Computed values

Cu2MnZrO4 (Amm2) by HSE06 -> largest spin moment on one atom 4.253 μB
YHBrI (P63mc) by LDA -> hole mass (harmonic mean over directions) 0.910 m_e
CaZn6 (Pnma) by r2SCAN -> field gradient Vzz (Ca) -0.58 ×10²¹ V/m², field gradient's asymmetry (Ca) 0.58, quadrupole coupling size (Ca) 0.569 MHz, highest NQR line (Ca) 0.118 MHz
gamma-In2Se3 by r²SCAN with independent particles and HSE06's gap, at long wavelengths -> long-wave birefringence by independent particles 0.084, long-wave refractive index by independent particles 2.61